- triclinic PbCd<sub>5</sub>Ti<sub>7</sub>O<sub>20</sub> (#1): r²SCAN unit cell volume (33 atoms) 377.8 Å³, volume per atom 11.45 Å³
- cubic potassium hexafluoromolybdate(III) (#225): GGA-PBEsol volume of the unit cell (Z = 4) 722.7 Å³